Calculated properties

NaBiO2 (C2/c) was studied in DFT (r2SCAN), where its mean voltage with Li down to 1.5 V equals 1.69 V, its capacity for Li down to 1.5 V equals 406 mAh/g, its change of volume with Li down to 1.5 V equals 68 % and its share of the capacity that fully reducing Bi could supply equals 75 %.